Calculated properties

* Ir4P5N3 in P1, no. 1: DFT (LDA) mixing energy relative to IrN2 and IrP2 in the P21/c structure 147.1 meV per atom